DFT results

According to DFT-HSE06, calcium lead selenide (CaPb$_{2}$Se$_{3}$) in Immm has a unit cell volume (12 atoms) of 341.5 Å³ and a volume per atom of 28.46 Å³. At the PET-MAD-S 1.6 (machine-learned potential) level, RuSn2 in I4/mcm shows a unit cell volume (Z = 4) of 234.1 Å³. At the DFT-r2SCAN level, Zr$_{8}$Bi intermetallic in I4/mmm shows a unit cell volume (Z = 2) of 420.3 Å³. At the DFT-r2SCAN level, AgCuF3 in Pnma (remark: doubtful: it relaxed to a cell whose proportions differ from the given one's by over 8%) shows a unit cell volume (20 atoms) of 247.7 Å³.